Computed values

Task: estimate the PBE result for RbCaSb in P4/nmm, #129.
Answer: unit cell volume 250.0 Å³ and number of atoms in the cell 6

Q: What does HSE06 give for Sc2TeS2 in Immm, #71?
A: The unit cell volume is 251.3 Å³, the number of atoms in the cell is 10 and the volume per atom is 25.13 Å³.

Task: estimate the r2SCAN result for AgCuAu2Sn2 in Immm.
Answer: unit cell volume 230.7 Å³ and number of atoms in the cell 12

Q: What does PBEsol give for K4HgP2 in R-3m, #166?
A: The unit cell volume (hexagonal axes) is 732.9 Å³, the number of formula units Z is 3 and the volume per atom is 34.90 Å³.

Task: estimate the SCAN+rVV10 result for NbWV2S5Te3 in Pm.
Answer: unit cell volume 258.5 Å³, number of atoms in the cell 12 and volume per atom 21.54 Å³

Q: What does HSE06 give for HfZrCo2Ni2In2 in P-4m2?
A: The unit cell volume is 125.4 Å³, the number of formula units Z is 1 and the volume per atom is 15.67 Å³.

Task: estimate the r2SCAN+rVV10 result for CsK3Si2As4 in C2/m, #12.
Answer: unit cell volume 1222 Å³ and number of formula units Z 4

Q: What does r2SCAN give for InAl2GaN3Sb in P1, #1?
A: The unit cell volume (16 atoms) is 249.8 Å³ and the volume per atom is 15.61 Å³.

Q: What does PET-OMat-S (machine-learned potential) give for B5P2AsBi2 in C2, #5?
A: The unit cell volume (Z = 2) is 306.5 Å³.

Q: What does MS2 give for Sc5Si3 in P63/mcm, #193?
A: The unit cell volume is 312.0 Å³, the number of formula units Z is 2 and the volume per atom is 19.50 Å³.

Task: estimate the EAM (force field) result for γ-TiAl.
Answer: unit cell volume 33.46 Å³, number of formula units Z 1 and volume per atom 16.73 Å³

Q: What does PBE give for AgBiV4O12 in P-1, #2?
A: The unit cell volume (18 atoms) is 282.0 Å³ and the volume per atom is 15.67 Å³.

Q: What does PBEsol give for Ti9Ge4Si3 in I-42m, #121?
A: The unit cell volume is 480.3 Å³ and the number of atoms in the cell is 32.

Task: estimate the r2SCAN+rVV10 result for LiCa3Bi2H in Pnma, #62.
Answer: unit cell volume (Z = 4) 695.5 Å³ and volume per atom 24.84 Å³

Q: What does PBEsol give for Pd2Te in P63/mmc, #194?
A: The unit cell volume (Z = 2) is 113.6 Å³ and the volume per atom is 18.93 Å³.

Task: estimate the HSE06 result for In2BiPO8 in Immm, #71.
Answer: unit cell volume (24 atoms) 276.8 Å³

Q: What does r2SCAN give for RhCoAl2 in Fm-3m, #225?
A: The unit cell volume (Z = 4) is 196.9 Å³.

Task: estimate the PBEsol+D3(BJ) result for Cs3RbTeHI in I4mm.
Answer: unit cell volume 569.3 Å³ and number of atoms in the cell 14

Task: estimate the PBEsol result for SbB3P2As2 in P3m1, #156.
Answer: unit cell volume 122.9 Å³ and number of formula units Z 1

Task: estimate the r2SCAN+rVV10 result for Ag18Bi5IrSe18 in P1, #1.
Answer: unit cell volume 979.9 Å³ and number of atoms in the cell 42

Task: estimate the r2SCAN result for Sc2Zr2CBi2 in I4/mmm, #139.
Answer: unit cell volume 310.9 Å³, number of atoms in the cell 14 and volume per atom 22.21 Å³

Q: What does PET-OMat-S (machine-learned potential) give for In3Ga2P4As in Imm2, #44?
A: The unit cell volume is 494.3 Å³ and the number of formula units Z is 2.

Task: estimate the PBE+U result for Sr2MoCrO6 in P-1, #2.
Answer: unit cell volume (Z = 1) 125.3 Å³

Task: estimate the PET-OMAD-S (machine-learned potential) result for ZrNbC2 in P4/mmm.
Answer: unit cell volume 47.16 Å³ and number of formula units Z 1